DFT results

compound & space group & theory & crystallographic density D$_{x}$ [g/cc] & mean nearest-neighbour (NN) spacing [Å] & a [Å] & average nearest-neighbor distance at the 4-coordinate Hg site [Å] \\
\hline
Hg2Zn5STe6 & R3m & DFT (PBEsol) & 6.370 & 2.603 & 4.305 & 2.763 \\